{"compound": "La-Co-Rh-Pt compound La6CoRhPt2", "space_group": "R3", "method": "r²SCAN", "reflectivity for light of wavelength 450 nm [%]": 47, "reflectivity for light of wavelength 550 nm [%]": 51, "reflectivity for light of wavelength 633 nm [%]": 54, "reflectivity for light of wavelength 650 nm [%]": 55}
{"compound": "Pd-Pt-Bi compound Pd2PtBi", "space_group": "Pmma", "method": "r²SCAN", "reflectivity for light of wavelength 450 nm [%]": 58, "reflectivity for light of wavelength 550 nm [%]": 61, "reflectivity for light of wavelength 633 nm [%]": 63, "reflectivity for light of wavelength 650 nm [%]": 64}